At the DFT-r2SCAN level, WSi2P4 in P6_3/mmc, No. 194 shows a unit cell volume (14 atoms) of 267.7 Å³.
At the SCAN+rVV10 level, SiSe2 in P6_3mc, No. 186 shows a unit cell volume of 130.9 Å³ and a number of formula units Z of 2.
At the r²SCAN+rVV10 level, YbCl2 in P6_3mc, No. 186 shows a unit cell volume (Z = 2) of 161.0 Å³ and a volume per atom of 26.84 Å³.
According to HSE06+D3, InAlP2 in I-42d, No. 122 has a unit cell volume of 353.6 Å³ and a number of atoms in the cell of 16.
According to PET-OMATPES (a learned potential that was trained on r²SCAN), at its own relaxed structure and not DFT's, K2Si2O5 in Cc has a unit cell volume (108 atoms) of 1648 Å³ and a volume per atom of 15.26 Å³.
At the SCAN level, Sc3CrO6 in R-3, No. 148 shows a unit cell volume (hexagonal axes) of 676.8 Å³ and a number of formula units Z of 6.
At the r²SCAN+rVV10 level, Pb3(CN2)S2 in C2/m, No. 12 shows a unit cell volume (Z = 4) of 690.6 Å³ and a volume per atom of 21.58 Å³.
According to DFT-PBEsol, gray As in R-3m, No. 166 has a unit cell volume (hexagonal axes) of 125.2 Å³ and a number of atoms in the cell of 6.